First-principles data

[GFN1-xTB (tight binding)] ordered Si₀.₁₂₅Ge₀.₈₇₅ [P-4m2]: unit cell volume = 192.4 Å³, number of atoms in the cell = 8, volume per atom = 24.05 Å³
[TM] L12 CrPt₃: cell volume (Z = 1) = 57.81 Å³
[MS1] intermetallic Ni₃Fe [I4/mmm]: unit cell volume = 85.71 Å³, number of atoms in the cell = 8
[r2SCAN] MgZr4C3N2 [P3m1]: cell volume (Z = 1) = 129.9 Å³